LiLuNiSn in F-43m / DFT-LDA / conventional cell volume (16 atoms) 249.1 Å³
LaLuO3 in P2_1/m / HSE06 hybrid DFT / cell volume V (10 atoms) 145.2 Å³
SrSbO3 in R3 / GGA-PBEsol / conventional cell volume (hexagonal axes, 30 atoms) 459.9 Å³
B2AlP2As in I-4m2 / optB88-vdW / volume of the conventional unit cell (Z = 2) 184.3 Å³
Sr3CaAu2O4Cl2 in Pm / GGA-PBEsol / unit-cell volume 249.7 Å³ / number of formula units Z 1 / volume per atom 20.81 Å³
ordered Hf0.2Ti0.8N in R-3m / PET-OMAD-S (machine-learned potential) / cell volume V (hexagonal axes, 30 atoms) 291.3 Å³ / volume per atom 9.711 Å³
ZrNbW in Imma / r2SCAN meta-GGA / unit cell volume 231.4 Å³ / number of atoms in the cell 12 / volume per atom 19.28 Å³
Hg3OCl in C2/c / r2SCAN meta-GGA / unit cell volume 2798 Å³ / number of atoms in the cell 120 / volume per atom 23.32 Å³
K2LiVF6 in Fm-3m / r2SCAN+U / unit-cell volume 510.0 Å³ / number of formula units Z 4 / volume per atom 12.75 Å³
CuZnO2 in P3m1 / r2SCAN meta-GGA (remark: doubtful) / conventional cell volume (12 atoms) 138.9 Å³
NiBSe in P2_13 / GGA-PBE / volume of the conventional unit cell (Z = 4) 153.4 Å³ / volume per atom 12.78 Å³
Ca4PbS5 in C2/m / r2SCAN meta-GGA / unit cell volume 478.0 Å³ / number of atoms in the cell 20
Hf2Mo in Cmcm / rev-vdW-DF2 / cell volume 235.5 Å³ / number of formula units Z 4
Pd7PtIn4 in P-1 / HSE06 hybrid DFT / volume of the conventional unit cell (12 atoms) 198.9 Å³ / volume per atom 16.57 Å³
Hf2SiGeO8 in C222 / r2SCAN meta-GGA / volume of the unit cell 281.4 Å³ / number of formula units Z 2
Mg3Hg3Se2Te4 in P3m1 / GGA-PBEsol / unit cell volume 379.0 Å³ / number of formula units Z 1
Ti6Fe7Zn5 in R-3m / r2SCAN meta-GGA / cell volume (hexagonal axes, 54 atoms) 749.5 Å³ / volume per atom 13.88 Å³
Ba4TiPo3O12 in R3 / HSE06 hybrid DFT / volume of the unit cell (hexagonal axes) 972.6 Å³ / number of formula units Z 3
Sn4GeSi7 in P3m1 / GGA-PBEsol / cell volume V (Z = 1) 294.2 Å³
In3GaP3As in P3m1 / GFN1-xTB (tight binding) / cell volume 204.8 Å³ / number of formula units Z 1
FeCo4Pt4 in C2/m / r2SCAN meta-GGA / unit cell volume 238.9 Å³ / number of atoms in the cell 18 / volume per atom 13.27 Å³
Cr5F13 in C2/m / HSE06 hybrid DFT / cell volume (Z = 4) 953.3 Å³ / volume per atom 13.24 Å³
InScO3 in R3m / GGA-PBEsol / unit-cell volume (hexagonal axes, Z = 3) 191.9 Å³
LaAlS3 in R-3c / HSE06 hybrid DFT / unit cell volume (hexagonal axes) 608.4 Å³ / number of atoms in the cell 30
TaAsP in P4/nmm / GGA-PBEsol / conventional cell volume (Z = 2) 94.94 Å³
Ba4InSbO8 in Cmmm / r2SCAN meta-GGA / volume of the conventional unit cell 464.5 Å³ / number of formula units Z 2 / volume per atom 16.59 Å³
Mg3Ge9B36C in R3m / r2SCAN meta-GGA / unit cell volume (hexagonal axes) 1495 Å³ / number of atoms in the cell 147 / volume per atom 10.17 Å³
HfPdMn in I4mm / PET-OMat-S (machine-learned potential) (remark: not the ground state) / conventional cell volume 100.1 Å³ / number of atoms in the cell 6 / volume per atom 16.68 Å³
SrIr2Si2 in Fmmm / r2SCAN meta-GGA / unit cell volume 357.7 Å³ / number of formula units Z 4
RhMg in R-3m / PET-OMAD-S (machine-learned potential) / conventional cell volume (hexagonal axes) 87.76 Å³ / number of atoms in the cell 6 / volume per atom 14.63 Å³
Ba4Sr6CoPd in Pmmm / MACE-MPA-0 (machine-learned potential) / unit cell volume (12 atoms) 589.0 Å³
VCoB in Pnma / r2SCAN meta-GGA / volume of the unit cell 112.0 Å³ / number of formula units Z 4 / volume per atom 9.330 Å³